Simulation summary

Within MACE-MPA-0 (machine-learned potential), Ni4AuIn (C2/m) is found to have a formation enthalpy of 0.01 eV per atom.
Within WC, the Au-In-Sn compound AuInSn (R-3m) is found to have a calculated E_gap of 0.00 eV.
CuAs2O6 (P-1) (-0.8% uniaxial deformation along [010]) was studied in vdW-DF, where its largest local spin magnetic moment μ_spin equals 0.558 μ_B.
Within r2SCAN, Na3MgPu2S6 (C2/m) is found to have a closest Mg–S contact distance of 2.67 Å, a closest Pu–S contact distance of 2.74 Å and a closest Na–S contact distance of 2.89 Å.